With PET-OMat-S (machine-learned potential), we obtain for CdZn5S6 (P3m1) a unit-cell volume of 253.6 Å³ and a number of atoms in the cell of 12.
Calculations on Tb3CuGeO7 (P63) with r2SCAN meta-GGA yield a unit-cell volume (Z = 2) of 292.3 Å³.
Calculations on NbV4Pd4P4 (I4/m) with GGA-PBE yield a unit-cell volume of 369.5 Å³, a number of atoms in the cell of 26 and a volume per atom of 14.21 Å³.
Calculations on ordered In0.25Ga0.5Al0.25As0.5P0.5 (P2) with GFN1-xTB (tight binding) yield a unit-cell volume (8 atoms) of 185.3 Å³.
With rigid-ion Morse (force field), we obtain for cubic SrTiO3 (Pm-3m) a unit-cell volume (5 atoms) of 60.35 Å³ and a volume per atom of 12.07 Å³.
Calculations on fcc La with GGA-PBEsol yield a unit-cell volume (4 atoms) of 136.2 Å³.
With MACE-MPA-0 (machine-learned potential), we obtain for Bi2O2Se (I4/mmm) a unit-cell volume of 190.7 Å³ and a number of atoms in the cell of 10.
Calculations on NiGe2SiO7 (P1) with r2SCAN+U yield a unit-cell volume of 115.4 Å³, a number of formula units Z of 1 and a volume per atom of 10.49 Å³.
With MACE-MPA-0 (machine-learned potential), we obtain for Pt4SiGe3 (I4mm) a unit-cell volume of 252.2 Å³, a number of formula units Z of 2 and a volume per atom of 15.76 Å³.
Calculations on CdSnN2 (I-42d) with r2SCAN meta-GGA yield a unit-cell volume (16 atoms) of 249.6 Å³.
Calculations on SrPdH6 (R-3m) with WC yield a unit-cell volume (hexagonal axes) of 236.6 Å³ and a number of formula units Z of 3.
Calculations on fcc Ta with CHGNet 0.3.0 (machine-learned potential) yield a unit-cell volume (4 atoms) of 75.22 Å³ and a volume per atom of 18.81 Å³.
Calculations on Mn3Pb (Pm-3m) with DFT-LDA (remark: not the ground state; doubtful) yield a unit-cell volume (4 atoms) of 53.65 Å³.
Calculations on NpNiGa5 (P4/mmm) with r2SCAN meta-GGA yield a unit-cell volume of 121.0 Å³ and a number of atoms in the cell of 7.
With GGA-PBEsol, we obtain for Cs2HgSnSe4 (I-4) a unit-cell volume of 563.9 Å³, a number of atoms in the cell of 16 and a volume per atom of 35.24 Å³.
With DFT-LDA, we obtain for SiS2 (Pna21) a unit-cell volume (12 atoms) of 245.6 Å³.
With r2SCAN meta-GGA, we obtain for Mn2Pd4AlSn (P4/mmm) a unit-cell volume (Z = 1) of 123.6 Å³.
With BEEF-vdW, we obtain for Mo2PtNi (Pmmm) a unit-cell volume (Z = 1) of 58.07 Å³.
With r2SCAN+D3(BJ)-ATM, we obtain for Sc2AsPS8 (P1) a unit-cell volume of 270.2 Å³ and a number of formula units Z of 1.
With r2SCAN meta-GGA, we obtain for Y4NiCu3 (Pm) a unit-cell volume (8 atoms) of 168.8 Å³.
Calculations on NiSO4 (Cmcm) with r2SCAN meta-GGA yield a unit-cell volume (24 atoms) of 255.1 Å³.
Calculations on BaZn(BO3)F (P-6) with r2SCAN+rVV10 yield a unit-cell volume (Z = 1) of 94.01 Å³.
Calculations on Pb4SnSSe4 (C2/m) with MACE-MPA-0 (machine-learned potential) yield a unit-cell volume (20 atoms) of 582.5 Å³.
Calculations on PtBe4Al (F-43m) with r2SCAN meta-GGA yield a unit-cell volume of 236.6 Å³, a number of atoms in the cell of 24 and a volume per atom of 9.860 Å³.
With GGA-PBEsol, we obtain for CsCl-type LaAg a unit-cell volume of 52.86 Å³ and a number of atoms in the cell of 2.
Calculations on hexagonal CdSe with r2SCAN meta-GGA yield a unit-cell volume of 116.0 Å³, a number of formula units Z of 2 and a volume per atom of 29.00 Å³.
With DFT-LDA, we obtain for TiMoSe2Te2 (Pm) a unit-cell volume (Z = 2) of 267.4 Å³ and a volume per atom of 22.28 Å³.
With GGA-PBE, we obtain for fcc Ca a unit-cell volume (4 atoms) of 168.8 Å³ and a volume per atom of 42.20 Å³.
With BLYP, we obtain for chalcopyrite CdGeAs2 (I-42d) a unit-cell volume of 448.3 Å³ and a number of formula units Z of 4.
With HSE06+D3, we obtain for InBr (Fm-3m) a unit-cell volume (8 atoms) of 305.1 Å³ and a volume per atom of 38.14 Å³.
With GGA-PBE, we obtain for La3Al (Fm-3m) a unit-cell volume (16 atoms) of 494.9 Å³.
Calculations on CsHBrI (Pm) with r2SCAN meta-GGA yield a unit-cell volume (Z = 1) of 173.7 Å³.